Calculated properties

With PBEsol, we obtain for Mg5CdS6 in Cm a volume of 22.9 Å³ per atom. With r²SCAN, we obtain for CaIn2S4 (calcium indium sulfide) in P4122 a nearest neighbours (In–S) of 2.48 Å and a nearest neighbours (Ca–S) of 2.77 Å. With r²SCAN, we obtain for GaBP2 in I-42d a bulk modulus of 121 GPa. With r²SCAN, we obtain for ZnCuSi in F-43m a resistivity at 300 K of 6.9 μΩ cm. Calculations on CuPd2Te6 in P-31m with r2SCAN+rVV10 yield a states at the Fermi level per eV per atom of its element (Cu 3d) of 0.27, a states at the Fermi level per eV per atom of its element (Pd 4d) of 0.30, a states at the Fermi level per eV per atom of its element (Te 5s) of 0.030 and a states at the Fermi level per eV per atom of its element (Te 5p) of 0.59. With r²SCAN, we obtain for Zr18H in R-3m a volume of 22.3 Å³ per atom. Calculations on SnSiGeO6 in P1 with r²SCAN yield a volume of 14.4 Å³ per atom. With r2SCAN and r2SCAN+rVV10, we obtain for Ca3As2 (calcium arsenide) in P-3m1 a static permittivity of 14.6. With HSE06, we obtain for CuPtSbS3 in P212121 a calculated least direct gap of 1.38 eV, a calculated band gap with spin-orbit coupling of 1.19 eV and a calculated least direct gap with spin-orbit coupling of 1.29 eV. Calculations on trirutile LiFe2F6 in P42/mnm with r2SCAN+U yield an energy above hull of 14 meV/atom and a density of 3.89 g/cm³. With HSE06, we obtain for CaNi2(AsO4)2 in R-3 a calculated least direct gap of 4.78 eV. Calculations on Zr2Sn in P4/nmm with MACE-MPA-0 (machine-learned potential) yield a lowest optical phonon at the zone centre (negative if imaginary) of 59.70 cm⁻¹. With HSE06, we obtain for Ca3Mn2Si3O12 in I41/a a calculated band gap of 2.97 eV. With r2SCAN with HSE06 band edges, we obtain for the point defect F_O in ordered Sn0.25Ge0.75O2 in Immm (Wyckoff site 4j, x = 0.5, y = 0, z = 0.31, optimal growth conditions for forming the defect) (remark: further charges may be stable) a formation energy with Fermi level at valence band top (charge +1) of -2.31 eV and a formation energy with Fermi level at valence band top (charge 0) of 0.95 eV. With r²SCAN, we obtain for chromium aluminum carbide MAX phase in P63/mmc a density of 5.27 g/cm³, an energy above competing phases of -7 meV/atom, a cohesive energy of 4.68 eV/atom and a states at Fermi level of 0.43 per eV per atom. In experiments on it, the density is 5.24 g/cm³ (211 MAX phase). With r2SCAN shifted to the HSE06 gap, we obtain for alpha-AgSO4 in C2/c a calculated onset above band gap of 0.07 eV, an onset of direct absorption at 10 per μm of 2.02 eV and an efficiency of an ideal solar cell 0.5 μm thick by direct absorption of 22.5 %. Calculations on MgSb4O8 in P-1 with HSE06+BSE yield a reflectance at 589 nm of 21.09 % and a refractive index at 589 nm of 2.699. With r²SCAN, we obtain for BaSr2Pt in Cc a shear modulus of 10.4 GPa, a Young's modulus of 26.1 GPa, a Poisson ratio of 0.26, a density of 4.67 g/cm³, a hydrostatic bulk modulus of 17.7 GPa and a universal anisotropy index of 0.40. Calculations on Bi2CdTcO6 in R3 with r²SCAN yield an energy above hull of 40 meV/atom, a cohesive energy of 4.26 eV/atom, a density of 8.59 g/cm³ and a formation energy with spin-orbit coupling of -1.275 eV/atom. Calculations on a monoclinic CuAl(001)/cubic SrF2(111) stack with r2SCAN+rVV10 with HSE06 band edges (remark: this method failed a lab check: a barrier's change between two metals on one substrate) yield an electron barrier of 1.74 eV and a hole barrier of 7.33 eV. With r2SCAN+rVV10, we obtain for HgIn2TeS3 in P1 an electron mass (at 9° from [11−1]) of 0.14 m_e, an electron mass (at 9° from [1−10]) of 0.16 m_e and an electron mass (at 8° from [111]) of 0.22 m_e. With r2SCAN+rVV10, we obtain for Rb2ZnGeS4 in Fddd a distance to the next valence band of 0.00 eV. Calculations on In2SiTe5 in Imm2 with r2SCAN+rVV10 yield a volume of 34.2 Å³ per atom. Calculations on a neutral Ir-on-Ru antisite in RuIr3 in Pm-3m (32-atom cell) with HSE06 yield a density of states within about 0.4 eV of the Fermi level of 0.679 states/eV per atom. Calculations on KAgUS3 in P21/m with r2SCAN+rVV10 yield an energy above hull of 23 meV/atom, a cohesive energy of 4.58 eV/atom, a density of 5.21 g/cm³ and a formation energy with spin-orbit coupling of -1.360 eV/atom. Calculations on ordered Mg0.75Zn0.25V2O4 in C2 with r2SCAN+U yield a gap slope with pressure of -7.4 meV/GPa, a calculated gap slope with log volume of 1.33 eV, a log moment slope with log volume of 0.25 and a hydrostatic bulk modulus of 179 GPa. With HSE06, we obtain for Ga6AlPSb6 in Imm2 a calculated band gap of 0.92 eV. With RPA+ on r2SCAN's orbitals, we obtain for B migration by the interstitial mechanism in InGaAs2 (ordered zinc-blende, charge +1) a migration barrier (within the (0 0 1) plane) of 0.99 eV. With r2SCAN with HSE06 band edges, we obtain for a ScSe contact on O-terminated diamond(001) (remark: this method failed its lab check) an electron barrier of 2.89 eV and a hole barrier of 2.40 eV. With r2SCAN shifted to the HSE06 gap, we obtain for BaBiRuO6 in P312 a calculated onset above band gap of 0.06 eV, an onset of direct absorption at 10 per μm of 2.23 eV, a direct absorption at 589 nm of 0.00 per μm and an efficiency of an ideal solar cell 0.5 μm thick by direct absorption of 18.4 %. With r2SCAN with HSE06 band edges, we obtain for the point defect V_F in La2NBr2F in Ibam a unpaired electrons (charge +1) of 0.00, a unpaired electrons (charge 0) of 1 and a unpaired electrons (charge -1) of 0.00. Calculations on Pd5Te(20-1) in C2/m (terminated by Pd over Pd and Pd) with r²SCAN yield a work function of 4.87 eV.